We ran MACE-MPA-0 (machine-learned potential) on hexagonal nickel silicide (Ni₇Si₄) (P6̄m2) and found that its conventional cell volume (11 atoms) is 127.5 Å³ and its volume per atom is 11.59 Å³.

When triclinic lithium molybdenum sulfide (LiMo₆S₈) (P1) is calculated with r2SCAN, the conventional cell volume (15 atoms) is 274.1 Å³.

We ran r2SCAN+rVV10 on ZrTiCu (P4/nmm) and found that its conventional cell volume (6 atoms) is 101.8 Å³.

When monoclinic indium antimonide (In₂Sb) (C2/m) is calculated with SG4, the conventional cell volume (12 atoms) is 311.4 Å³.

We ran r2SCAN+U on MoSiO4 (Cc) and found that its conventional cell volume (Z = 4) is 252.7 Å³.

We ran r2SCAN on monoclinic lithium aluminum fluoride (Li₃AlF₆) (C2/m) and found that its conventional cell volume (20 atoms) is 196.8 Å³.

We ran PBEsol on Ir3Cu2 (R-3m) and found that its conventional cell volume (hexagonal axes, Z = 3) is 197.8 Å³.

When Li3Ni4NbO8 (C2/m) is calculated with PBE+U, the conventional cell volume (32 atoms) is 303.7 Å³.